Calculated properties

With r²SCAN, we obtain for the (100) surface of Mg2SSe in Pmmn (9.4 Å film) an average nearest-neighbor distance ⟨d_NN⟩ of 2.537 Å, a slab thickness d between the centres of the outermost atoms of 7.783 Å and a minimum interatomic distance of 2.450 Å.